DFT results

Within Eliashberg theory (on r2SCAN's linear response, with PBEsol's spin-orbit correction), intermetallic NbBi2 (#140) (spin-orbit: if heavy) is found to have a superconducting critical temperature Tc from the isotropic Eliashberg equations of 1.9 K, a Tc (anisotropic Eliashberg, r2SCAN, any SOC correction included) of 2.1 K, an electron-phonon coupling constant of 0.60, a logarithmic average phonon frequency ω_log in r2SCAN, including any spin-orbit correction of 11.8 meV, a Sommerfeld coefficient γ (r2SCAN, SOC-corrected where applicable) of 7.08 mJ/(mol K²) and a defect-free London length λL calculated with r2SCAN, including the spin-orbit correction if any of 82 nm. Within isotropic Eliashberg theory in r2SCAN, YZrN2 (yttrium zirconium nitride) (#166) is found to have a superconducting critical temperature Tc from the isotropic Eliashberg equations of 1.9 K. Ti5TaN6 (titanium tantalum nitride) (#12) was studied in isotropic Eliashberg theory in r2SCAN, where its superconducting critical temperature Tc from the isotropic Eliashberg equations equals 18.0 K.